[PBEsol] IrFe3 (space group P4/mmm): total spin moment = 8.75 μB per formula unit
[r2SCAN] Ca2Ag2SiO5 (space group C2/m): total spin moment = 0.00 μB per formula unit
[r2SCAN+U] NiPb2PoO6 (space group C2/m): total spin moment = 0.00 μB per formula unit
[r2SCAN] La3CaC (space group P2_1/c): total spin moment = 0.96 μB per formula unit